Ni6Ir in C2/m, no. 12 by r²SCAN => volume of the unit cell 469.6 Å³, number of atoms in the cell 42
Ti6CuGa2 in P-62m, no. 189 by r²SCAN => unit cell volume 145.5 Å³, number of formula units Z 1
Ti5WGe2Si2 in Cmmm, no. 65 by r2SCAN+SOC => unit cell volume 305.8 Å³, number of formula units Z 2, volume per atom 15.29 Å³
In4GaAlN6 in P3, no. 143 by PBEsol => unit cell volume 166.0 Å³, number of formula units Z 1, volume per atom 13.83 Å³
LiOH·3H2O in P1 by r2SCAN+rVV10 => volume of the unit cell (Z = 1) 86.16 Å³
HfTa2VC3 in R3m, no. 160 by MACE-MPA-0 (machine-learned potential) => cell volume (hexagonal axes, 21 atoms) 253.8 Å³
YZr2N3 in P-3m1, no. 164 by PBEsol => volume of the conventional unit cell 74.88 Å³, number of formula units Z 1
A15 trimolybdenum silicide by r²SCAN => cell volume V (8 atoms) 116.6 Å³
Pb2TiTaO6 in P4/mmm, no. 123 by r²SCAN => unit cell volume 128.7 Å³, number of atoms in the cell 10
Ba2Bi2S5 in C2/m, no. 12 by r²SCAN => cell volume V (18 atoms) 546.3 Å³, volume per atom 30.35 Å³
V2Ni2Pt in Immm, no. 71 by r²SCAN => unit-cell volume 124.8 Å³, number of formula units Z 2
CaMg4Zr in P-6m2, no. 187 by PBE => unit cell volume (Z = 2) 299.5 Å³